Simulation summary

Compound  Symmetry  Theory  Result
orthorhombic Al2S3  Imm2, orthorhombic  MACE-MPA-0 (machine-learned potential)  cell volume V (Z = 2) 224.5 Å³; volume per atom 22.45 Å³
cubic Sr2SnPbO6  Fm-3m, cubic  DFT (PBE)  unit-cell volume (40 atoms) 590.4 Å³; volume per atom 14.76 Å³
Ba2NdSbO6  R-3  HSE06 hybrid DFT  volume of the unit cell (hexagonal axes, Z = 3) 471.3 Å³; volume per atom 15.71 Å³
monoclinic Ti2Cd  C2/m, monoclinic  HSEsol  cell volume 105.9 Å³; number of atoms in the cell 6; volume per atom 17.65 Å³
monoclinic HfNbZr4Ti2Si8  Pm, monoclinic  DFT (PBE)  unit-cell volume (16 atoms) 267.1 Å³
orthorhombic La3AgSn3  Cmcm, orthorhombic  r2SCAN meta-GGA  unit cell volume 842.0 Å³; number of atoms in the cell 28
monoclinic AgNbO3  C2/m, monoclinic  DFT (PBEsol)  cell volume (20 atoms) 323.7 Å³
trigonal Sr3Ga3Ge2TaO14  P321, trigonal  HSE06 hybrid DFT  conventional cell volume 313.9 Å³; number of formula units Z 1; volume per atom 13.65 Å³